r2SCAN gives CaSc$_{5}$ [Cm, #8] a nearest neighbours (Sc–Sc) of 3.18 Å and a nearest neighbours (Ca–Sc) of 3.30 Å.
r2SCAN + spin-orbit coupling gives n-type conduction in CoSi$_{3}$P$_{3}$ [P2$_{1}$, #4] a Seebeck coefficient at 300 K (doping 1e+18 per cm³) of -645 μV/K, a Seebeck coefficient at 300 K (doping 1e+19 per cm³) of -448 μV/K, a Seebeck coefficient at 300 K (doping 1e+20 per cm³) of -257 μV/K and a Seebeck coefficient at 300 K (doping 1e+21 per cm³) of -90 μV/K.
r2SCAN gives Mn$_{2}$Pd$_{8}$In [C2/m, #12] a quadrupole coupling size (In) of 60.2 MHz and a highest NQR line (In) of 9.72 MHz.
r2SCAN predicts that AgF$_{2}$ [Cmce, #64] has an energy above hull of 0.0 meV/atom, a cohesive energy of 2.87 eV/atom and a density of 5.79 g/cm³. Measurements on AgF2 (Pbca) find a density of 5.942 g/cm³ (293 K).
r2SCAN predicts that Li11Ga2Al7 [R-3m] has a density of 2.15 g/cm³, an energy above competing phases of 44 meV/atom, a cohesive energy of 2.60 eV/atom and a states at Fermi level of 0.20 per eV per atom.
r2SCAN gives Li$_{2}$SrCl$_{4}$ [I$\bar{4}$2d, #122] an electrons per atom (filled shells, Cl 3p) of 5.8 and a band centre from the valence band top (filled shells, Cl 3p) of -1.14 eV.
HSE06+D3 gives PbSe$_{2}$ [P$\bar{3}$m1, #164] a volume of 24.5 Å³/atom.
r2SCAN predicts that RuIn$_{2}$ [P4/mmm, #123] has a density of states within about 0.4 eV of the Fermi level of 0.445 states/eV per atom, a shear modulus (Hill average) of 60.98 GPa, a Young's modulus (Hill average) of 155.7 GPa, a Poisson's ratio (Hill average) of 0.277, a longitudinal speed of sound in a polycrystal of 4.766 km/s and a transverse speed of sound in a polycrystal of 2.648 km/s.
r2SCAN + spin-orbit coupling gives holes in alpha-BeCl2 [Ibam] a Seebeck coefficient at 300 K (doping 1e+18 per cm³) of 711 μV/K, a Seebeck coefficient at 300 K (doping 1e+19 per cm³) of 512 μV/K, a Seebeck coefficient at 300 K (doping 1e+20 per cm³) of 315 μV/K and a Seebeck coefficient at 300 K (doping 1e+21 per cm³) of 126 μV/K.
r2SCAN gives NiAu [P4/nmm, #129] (at p = 8 GPa) a lowest optical phonon at the zone centre (negative if imaginary) of 82.40 cm⁻¹.
r2SCAN gives RhAl$_{4}$Ge [I4$_{1}$/amd, #141] a field gradient Vzz (Al) of -3.30 ×10²¹ V/m², a field gradient's asymmetry (Al) of 0.62, a quadrupole coupling size (Al) of 11.7 MHz, a highest NQR line (Al) of 3.29 MHz, a field gradient Vzz (Ge) of 0.85 ×10²¹ V/m² and a field gradient's asymmetry (Ge) of 0.00.
r2SCAN + spin-orbit coupling gives Mn2Pt3Zn [P4/mmm] a magnetic anisotropy constant of 0.54 MJ/m³ and a magnetic anisotropy energy of 0.15 meV per magnetic atom.